Simulation summary

Pt2ZnGa2 intermetallic [P4/mbm] was studied in DFT-r2SCAN, where its formation energy equals -0.52 eV per atom.

Within r²SCAN+rVV10, HfTiSe3 (hafnium titanium selenide) [R-3] is found to have a formation energy of -1.37 eV per atom.

Within DFT-r2SCAN, Au2ZnIn intermetallic [Pmmn] is found to have a formation energy of -0.22 eV per atom.

Within DFT-r2SCAN, La2MnRh3P4 (lanthanum manganese rhodium phosphide) [P-4m2] is found to have a formation energy of -1.19 eV per atom.

Ba2MgAlTe5 (barium magnesium aluminum telluride) [Cmc2_1] was studied in r²SCAN+rVV10, where its formation energy equals -1.26 eV per atom.

BeCd3SeTe3 [Pmm2] was studied in DFT-PBEsol, where its formation energy equals -0.38 eV per atom.

Within DFT-r2SCAN, (NH4)3Al2(PO4)3 [C2/c] is found to have a formation energy of -1.67 eV per atom.

ThFe2Si2 (thorium iron silicide) [I4/mmm] was studied in r²SCAN+rVV10, where its formation energy equals -0.55 eV per atom.

Within PET-OMat-S (machine-learned potential), NbMoW6 intermetallic [Pmmn] (2/2 SL) is found to have a formation energy of -0.03 eV per atom.

Within DFT-r2SCAN, HfZrNiS4 [Cm] is found to have a formation energy of -1.57 eV per atom.

Sc4SnTe3 (scandium tin telluride) [Pm-3m] was studied in MACE-MPA-0 (machine-learned potential), where its formation energy equals -1.02 eV per atom.

Within DFT-r2SCAN, a random alloy of SrZr0.625Sn0.375O3 [I4/mcm] (remark: The cell didn't keep the structure that is given, since the atoms of one kind of site moved 0.33 Å together, so its values are those of a distorted form) is found to have a formation energy of -3.18 eV per atom.

Within DFT-PBEsol, HfTi2NiSi4 (hafnium titanium nickel silicide) [Pm] is found to have a formation energy of -0.63 eV per atom.

Within r²SCAN+U, TiRu3O6 (titanium ruthenium oxide) [P6/mmm] is found to have a formation energy of -1.47 eV per atom.

Mg6ZnGa2 intermetallic [Immm] was studied in DFT-r2SCAN, where its formation energy equals -0.05 eV per atom.

Ti5NbNi6 intermetallic [Immm] was studied in DFT-HSE06, where its formation energy equals -0.31 eV per atom.

Ca7SiN6 [Pbcn] was studied in DFT-r2SCAN, where its formation energy equals -1.16 eV per atom.

In experiments on Na2S (Fm-3m), the formation enthalpy is -364.8 kJ/mol (298 K). Within r²SCANh, antifluorite Na2S [Fm-3m] is found to have a formation energy of -1.29 eV per atom.

Within DFT-r2SCAN, Sc6Au5Zn intermetallic [Cmmm] is found to have a formation energy of -0.79 eV per atom.

As measured, KF (Fm-3m) has a formation enthalpy of -134.46 kcal/mol (rock-salt). rock-salt KF was studied in BEEF-vdW, with its ensemble's spread, where its formation energy equals -2.87 eV per atom.

Within DFT-HSE06, Mo4N3 (molybdenum nitride) [R-3m] is found to have a formation energy of -0.04 eV per atom.

Within r²SCAN+rVV10, Bi8AuAsCl9 [P2_1/c] is found to have a formation energy of -0.79 eV per atom.

Ba2Pt6SiP [R-3m] was studied in DFT-r2SCAN, where its formation energy equals -0.90 eV per atom.

CrVAsO6 [P4_2nm] was studied in r²SCAN+U, where its formation energy equals -2.06 eV per atom.